Calculated properties

1. Ni₄GeSi₃ (space group R3): r²SCAN unit-cell volume (hexagonal axes) 276.9 Å³, number of formula units Z 3
2. NaGaCr₂O₄ (space group P-3m1): r2SCAN+U unit-cell volume 85.92 Å³, number of atoms in the cell 8, volume per atom 10.74 Å³